{"formula": "SiH3Cl", "sg": "Cmc2_1", "xc": "optB86b-vdW", "cell volume V (20 atoms) [Å³]": 317.4}
{"formula": "NaLi8Co12Al15", "sg": "Cmmm", "xc": "DFT-r2SCAN", "cell volume V (Z = 2) [Å³]": 982.8, "volume per atom [Å³]": 13.65}
{"formula": "B7AsO12", "sg": "P-1", "xc": "DFT-r2SCAN", "cell volume V [Å³]": 492.0, "number of atoms in the cell": 40}
{"formula": "Mg3SnO", "sg": "Pm-3m", "xc": "DFT-HSE06", "cell volume V (5 atoms) [Å³]": 82.13}
{"formula": "Co4Ni2AlIn5", "sg": "I4/mmm", "xc": "DFT-PBEsol", "cell volume V [Å³]": 339.3, "number of formula units Z": 2, "volume per atom [Å³]": 14.14}
{"formula": "In2GaAlSb3As", "sg": "P1", "xc": "DFT-HSE06", "cell volume V (8 atoms) [Å³]": 241.7}
{"formula": "LuAu2Sn", "sg": "Fm-3m", "xc": "DFT-r2SCAN", "cell volume V (16 atoms) [Å³]": 330.7}
{"formula": "SrMgBiH", "sg": "P4/nmm", "xc": "DFT-r2SCAN", "cell volume V [Å³]": 193.5, "number of formula units Z": 2, "volume per atom [Å³]": 24.19}